Computed values

In3PAsSb (Pm), -3.6% uniaxial strain along [100] by r2SCAN → longest Sb–neighbour distance in the first coordination sphere 2.810 angstrom, average transverse strain 1.043 %